Calculations on Fe₂ScB₂C [#139] with r2SCAN meta-GGA yield a resistivity–mean free path product along the worst axis of 39.1 ×10⁻¹⁶ Ω m².
With r2SCAN meta-GGA, we obtain for cobalt monoboride [#63] a resistivity–mean free path product along the worst axis of 26.8 ×10⁻¹⁶ Ω m².
Calculations on In2Ga9Al [P4/mmm] with r2SCAN meta-GGA yield a resistivity–mean free path product along the worst axis of 16.4 ×10⁻¹⁶ Ω m².
Calculations on CaGaN [P4/nmm] with r2SCAN meta-GGA yield a resistivity–mean free path product along the worst axis of 96.8 ×10⁻¹⁶ Ω m².
With r2SCAN meta-GGA, we obtain for Al₂Cu₈Ge [#12] a resistivity–mean free path product along the worst axis of 10.3 ×10⁻¹⁶ Ω m².
Calculations on In₅AgSr₆ [#65] with r2SCAN meta-GGA yield a resistivity–mean free path product along the worst axis of 20.3 ×10⁻¹⁶ Ω m².
Calculations on InNi₂Sr [#51] with r2SCAN meta-GGA yield a resistivity–mean free path product along the worst axis of 16.6 ×10⁻¹⁶ Ω m² and a current spin polarization of 1 %.
With r2SCAN meta-GGA, we obtain for Ag₆PtPd₂ [#12] a resistivity–mean free path product along the worst axis of 19.1 ×10⁻¹⁶ Ω m².
Calculations on Sc₆SiAs₂Te₃ [#12] with r2SCAN meta-GGA yield a resistivity–mean free path product along the worst axis of 38.1 ×10⁻¹⁶ Ω m².
Calculations on YPd4GaAl2 [R-3m] with r2SCAN meta-GGA yield a resistivity–mean free path product along the worst axis of 20.0 ×10⁻¹⁶ Ω m².
Calculations on Cu₂CaGe₂ [#129] with r2SCAN meta-GGA yield a resistivity–mean free path product along the worst axis of 15.0 ×10⁻¹⁶ Ω m².
With r2SCAN meta-GGA, we obtain for NiY [#63] a resistivity–mean free path product along the worst axis of 20.8 ×10⁻¹⁶ Ω m².
With r2SCAN meta-GGA, we obtain for GaY₆Se₅ [#12] a resistivity–mean free path product along the worst axis of 20.8 ×10⁻¹⁶ Ω m².
Calculations on Cu₂AcPbF₈ [#82] with r2SCAN+U yield a resistivity–mean free path product along the worst axis of 147 ×10⁻¹⁶ Ω m² and a current spin polarization of -100 %.
Calculations on Pd₉Ti₂Hf [#123] with r2SCAN meta-GGA yield a resistivity–mean free path product along the worst axis of 71.0 ×10⁻¹⁶ Ω m² and a current spin polarization of 13 %.
Calculations on Sr2Au7Ge [P-4m2] with r2SCAN meta-GGA yield a resistivity–mean free path product along the worst axis of 35.9 ×10⁻¹⁶ Ω m².
Calculations on LaSiP [Cmcm] with r2SCAN meta-GGA yield a resistivity–mean free path product along the worst axis of 507 ×10⁻¹⁶ Ω m².
With r2SCAN meta-GGA, we obtain for Zr₄N₃ [#12] a resistivity–mean free path product along the worst axis of 21.9 ×10⁻¹⁶ Ω m².
With r2SCAN meta-GGA, we obtain for ytterbium tetraboride [#127] a resistivity–mean free path product along the worst axis of 40.2 ×10⁻¹⁶ Ω m².
With r2SCAN meta-GGA, we obtain for Y₈NTe₄S₃ [#166] a resistivity–mean free path product along the worst axis of 148 ×10⁻¹⁶ Ω m².
Calculations on Y3Co2Cu [P4/mmm] with r2SCAN meta-GGA yield a resistivity–mean free path product along the worst axis of 40.9 ×10⁻¹⁶ Ω m².
With r2SCAN meta-GGA, we obtain for Y3Rh2IrSn3 [P-62m] a resistivity–mean free path product along the worst axis of 19.6 ×10⁻¹⁶ Ω m².
With r2SCAN meta-GGA, we obtain for CuNiNb₂ [#123] a resistivity–mean free path product along the worst axis of 11.0 ×10⁻¹⁶ Ω m².
Calculations on ordered Hf₀.₅Ti₀.₅Al₃ [#123] with r2SCAN meta-GGA yield a resistivity–mean free path product along the worst axis of 9.75 ×10⁻¹⁶ Ω m².